Sc2GaTe (space group Cmcm); PET-OMat-S (machine-learned potential); cell volume V (16 atoms): 363.7 Å³
VMnCo2As2 (space group #122); r²SCAN; cell volume V (24 atoms): 335.3 Å³; volume per atom: 13.97 Å³